DFT results

- GaAlO3 (R32), F on O's site, site 9d at 0.32 0 0: r2SCAN with HSE06 band edges (remark: further charges may be stable) unpaired-electron count n_unp at a net charge of +1 0.00, unpaired-electron count n_unp at a net charge of 0 1
- C32H28F6N8O4Zn (P-1), H vacancy, site 2i at 0.15 0.69 0.35: r2SCAN+rVV10 with HSE06 band edges (remark: further charges may be stable) unpaired-electron count n_unp at a net charge of 0 1, unpaired-electron count n_unp at a net charge of -1 0.00
- Mg2TiO4 (P4122), Ti vacancy: r2SCAN with HSE06 band edges (remark: further charges may be stable) unpaired-electron count n_unp at a net charge of +1 1, unpaired-electron count n_unp at a net charge of 0 0.00, unpaired-electron count n_unp at a net charge of -1 1
- Sr6SnO8 (Fm-3m), F on O's site, site 24e at 0.21 0 0: r2SCAN with HSE06 band edges unpaired-electron count n_unp at a net charge of +1 0.00, unpaired-electron count n_unp at a net charge of 0 1, unpaired-electron count n_unp at a net charge of -1 0.00
- ordered BaHf0.5Ti0.5O3 (P4mm), iron at the hafnium position: r2SCAN with HSE06 band edges unpaired-electron count n_unp at a net charge of +2 4, unpaired-electron count n_unp at a net charge of +1 3, unpaired-electron count n_unp at a net charge of 0 4, unpaired-electron count n_unp at a net charge of -1 5, unpaired-electron count n_unp at a net charge of -2 4
- yttrium oxytungstate (P212121), oxygen interstitial: r2SCAN with HSE06 band edges unpaired-electron count n_unp at a net charge of +2 0.00, unpaired-electron count n_unp at a net charge of +1 1, unpaired-electron count n_unp at a net charge of 0 0.00, unpaired-electron count n_unp at a net charge of -2 0.00
- SnMg6O8 (Fm-3m), chlorine at the oxygen position, 24e Wyckoff site, (x, y, z) = (0.24, 0, 0): r2SCAN with HSE06 band edges (remark: further charges may be stable; The perfect crystal gains by a distortion that a defect or a carrier set off in another calculation, so it is probably unstable at 0 K, and these numbers are for the undistorted form) unpaired-electron count n_unp at a net charge of +1 0.00, unpaired-electron count n_unp at a net charge of 0 1
- AgPS (Pnma), arsenic at the sulfur position: r2SCAN with HSE06 band edges unpaired-electron count n_unp at a net charge of +1 0.00, unpaired-electron count n_unp at a net charge of 0 1, unpaired-electron count n_unp at a net charge of -1 0.00
- barium zinc pyrophosphate (P-1), potassium at the barium position: r2SCAN with HSE06 band edges (remark: further charges may be stable) unpaired-electron count n_unp at a net charge of 0 1, unpaired-electron count n_unp at a net charge of -1 0.00
- PdZnLa2O6 (P21/c), lanthanum-on-zinc antisite defect: r2SCAN with HSE06 band edges (remark: further charges may be stable) unpaired-electron count n_unp at a net charge of +1 0.00, unpaired-electron count n_unp at a net charge of 0 1
- strontium lanthanum gallate (I4mm), strontium-on-lanthanum antisite defect: r2SCAN with HSE06 band edges unpaired-electron count n_unp at a net charge of +1 0.00, unpaired-electron count n_unp at a net charge of 0 1, unpaired-electron count n_unp at a net charge of -1 0.00
- ordered ZnTe0.75Se0.25 (P-43m), zinc vacancy: r2SCAN+rVV10 with HSE06 band edges unpaired-electron count n_unp at a net charge of -1 1, unpaired-electron count n_unp at a net charge of -2 0.00
- C7H6Cl2N4 (P21/c), Se on Cl's site, site 4e at 0.39 0.1 0.78: r2SCAN+rVV10 with HSE06 band edges unpaired-electron count n_unp at a net charge of +1 0.00, unpaired-electron count n_unp at a net charge of 0 1, unpaired-electron count n_unp at a net charge of -1 0.00
- AlTbSr2Se5 (Cmc21), aluminum vacancy: r2SCAN+rVV10 with HSE06 band edges (remark: further charges may be stable) unpaired-electron count n_unp at a net charge of +1 0.00, unpaired-electron count n_unp at a net charge of -1 0.00, unpaired-electron count n_unp at a net charge of -2 1, unpaired-electron count n_unp at a net charge of -3 0.00
- lanthanum arsenate (I41/a), nitrogen at the oxygen position: r2SCAN with HSE06 band edges unpaired-electron count n_unp at a net charge of +3 0.00, unpaired-electron count n_unp at a net charge of +2 1, unpaired-electron count n_unp at a net charge of +1 0.00, unpaired-electron count n_unp at a net charge of 0 1, unpaired-electron count n_unp at a net charge of -1 0.00
- GaSr2SiP (P21/m), carbon at the phosphorus position: r2SCAN+rVV10 with HSE06 band edges unpaired-electron count n_unp at a net charge of 0 1, unpaired-electron count n_unp at a net charge of -1 0.00
- VMgBiO5 (P21/c), lead at the bismuth position: r2SCAN with HSE06 band edges unpaired-electron count n_unp at a net charge of +1 0.00, unpaired-electron count n_unp at a net charge of 0 1, unpaired-electron count n_unp at a net charge of -1 0.00
- antifluorite sodium selenide, fluorine at the selenium position: r2SCAN+rVV10 with HSE06 band edges unpaired-electron count n_unp at a net charge of +1 0.00, unpaired-electron count n_unp at a net charge of 0 1
- AgZnVO4 (I-4), Co on Zn's site: r2SCAN with HSE06 band edges (remark: further charges may be stable) unpaired-electron count n_unp at a net charge of +2 5, unpaired-electron count n_unp at a net charge of +1 4, unpaired-electron count n_unp at a net charge of 0 3
- SrP3 (C2/m), selenium at the phosphorus position, Wyckoff 8j, x = 0.15, y = 0.25, z = 0.99: r2SCAN with HSE06 band edges unpaired-electron count n_unp at a net charge of +1 0.00, unpaired-electron count n_unp at a net charge of 0 1, unpaired-electron count n_unp at a net charge of -1 0.00
- orthorhombic lanthanum indate (Pnma), lanthanum interstitial: r2SCAN with HSE06 band edges (remark: further charges may be stable) unpaired-electron count n_unp at a net charge of +3 0.00, unpaired-electron count n_unp at a net charge of +2 1, unpaired-electron count n_unp at a net charge of +1 0.00
- MgBaAsF (P4/nmm), fluorine-on-arsenic antisite defect: r2SCAN with HSE06 band edges (remark: further charges may be stable) unpaired-electron count n_unp at a net charge of +2 0.00, unpaired-electron count n_unp at a net charge of +1 1, unpaired-electron count n_unp at a net charge of 0 0.00
- CaBa2C6O6N6 (R-3), manganese at the calcium position: r2SCAN with HSE06 band edges (remark: further charges may be stable) unpaired-electron count n_unp at a net charge of +2 3, unpaired-electron count n_unp at a net charge of +1 4, unpaired-electron count n_unp at a net charge of 0 5